Computed values

- Au$_{2}$IBr in R3: rev-vdW-DF2 total magnetic moment per formula unit 0.00 μB
- Mo$_{3}$ScBa$_{4}$F$_{20}$ in P$\bar{1}$: r2SCAN+U (remark: the magnetic order is undecided) net magnetic moment 3.00 μB per formula unit
- Hf$_{2}$OS in P6$_{3}$/mmc: PBE net moment per formula unit 0.00 μB
- Ta$_{3}$O$_{4}$F$_{7}$ in C2/m: r2SCAN+rVV10 magnetic moment per formula unit 0.00 μB
- Cs2WOCl5 in I4mm: r2SCAN+U+rVV10 total magnetic moment 0.00 μB per formula unit
- Ir$_{2}$Ca$_{5}$BaO$_{12}$ in P1: HSE06 (remark: another spin order may be lower) magnetic moment per formula unit 6.0 μB
- CeIr2 in Fd-3m: BLYP magnetic moment per formula unit 0.44 μB
- NbRuO$_{4}$ in Cmmm: r²SCAN magnetic moment 1.08 μB/formula unit
- Ge$_{2}$Te$_{3}$ in C2: r2SCAN+D4 total spin moment per formula unit 0.00 μB
- LiNiP2O7 in C2: AM05 (remark: another spin order may be lower) total magnetic moment 1.01 μB per formula unit
- Cu$_{2}$K$_{2}$GeS$_{4}$ in P2/c: r²SCAN total magnetic moment 0.00 μB/formula unit
- Bi$_{2}$IrCoHf$_{2}$ in I$\bar{4}$2d: r2SCAN+rVV10 magnetic moment per formula unit 0.00 μB